Calculated properties

Calculations on Na2BaSnO4 in P-1 with MACE-MPA-0 (machine-learned potential) yield a unit-cell volume of 129.0 Å³, a number of formula units Z of 1 and a volume per atom of 16.12 Å³.

Calculations on Na$_3$Sr$_2$TaO$_6$ in Fddd, No. 70 with r2SCAN meta-GGA yield a unit-cell volume of 1363 Å³ and a number of atoms in the cell of 96.

Calculations on CSi$_3$ in P3m1, No. 156 with r2SCAN meta-GGA yield a unit-cell volume of 177.0 Å³ and a number of atoms in the cell of 12.

Calculations on Ho$_2$Ni$_2$Pb in Cmmm, No. 65 with r2SCAN meta-GGA yield a unit-cell volume (10 atoms) of 202.6 Å³.

Calculations on Nb12Ga3Ge in Pmmm with r2SCAN meta-GGA yield a unit-cell volume (Z = 1) of 274.4 Å³.

Calculations on CaAuAg in Imm2, No. 44 with HSE03 yield a unit-cell volume (Z = 4) of 279.5 Å³.

Calculations on Th$_2$Al in I4/mcm, No. 140 with r2SCAN meta-GGA yield a unit-cell volume of 338.5 Å³ and a number of formula units Z of 4.

Calculations on ZrTiN2 in R-3m with DFT (PBEsol) yield a unit-cell volume (hexagonal axes, 12 atoms) of 127.0 Å³ and a volume per atom of 10.58 Å³.

With DFT (PBEsol), we obtain for ordered Ba$_{1.5}$Ca$_{0.5}$PdO$_3$ in C2, No. 5 a unit-cell volume (24 atoms) of 384.8 Å³.

With HSE03, we obtain for MoAl5 in Amm2 a unit-cell volume (12 atoms) of 186.0 Å³ and a volume per atom of 15.50 Å³.

Calculations on MgTiZn in P4/nmm, No. 129 with r2SCAN meta-GGA yield a unit-cell volume (6 atoms) of 106.3 Å³ and a volume per atom of 17.71 Å³.

Calculations on TlScS$_2$ in P6$_3$/mmc, No. 194 with RPBE yield a unit-cell volume (8 atoms) of 196.5 Å³.

Calculations on Au$_5$Ge$_2$As$_3$ in P-1, No. 2 with r2SCAN+rVV10 yield a unit-cell volume (80 atoms) of 1638 Å³.

Calculations on Re3FeCo4 in I4/mmm with DFT (PBEsol) yield a unit-cell volume of 187.8 Å³, a number of formula units Z of 2 and a volume per atom of 11.74 Å³.

Calculations on BiBa$_2$NbO$_6$ in P4/mmm, No. 123 with DFT (PBEsol) yield a unit-cell volume (10 atoms) of 157.5 Å³.

Calculations on Hf$_2$ZrTaSi$_8$ in C222, No. 21 with SevenNet-l3i5 (machine-learned potential) yield a unit-cell volume (24 atoms) of 378.9 Å³ and a volume per atom of 15.79 Å³.

With MACE-MPA-0 (machine-learned potential), we obtain for CaO$_3$ in Aea2, No. 41 a unit-cell volume (16 atoms) of 200.6 Å³.

Calculations on LaNi$_2$In in P6$_3$/mmc, No. 194 with SevenNet-l3i5 (machine-learned potential) yield a unit-cell volume (Z = 2) of 159.9 Å³.

Calculations on CsNaCdTe$_2$ in Cccm, No. 66 with HSEsol yield a unit-cell volume (20 atoms) of 728.2 Å³.

Calculations on TiNb$_3$S$_8$ in P-3m1, No. 164 with optPBE-vdW yield a unit-cell volume (Z = 1) of 241.3 Å³.

Calculations on Gd4RuP3 in Pm-3m with r2SCAN meta-GGA yield a unit-cell volume (Z = 1) of 186.7 Å³ and a volume per atom of 23.34 Å³.

Calculations on TaWMo in Fmm2, No. 42 with DFT-LDA yield a unit-cell volume (Z = 4) of 190.1 Å³.

Calculations on ZnCr2O4 in Fd-3m with SCAN yield a unit-cell volume (Z = 8) of 572.3 Å³.

With MACE-MPA-0 (machine-learned potential), we obtain for InGaAlSb3 in Imm2 a unit-cell volume (12 atoms) of 381.4 Å³.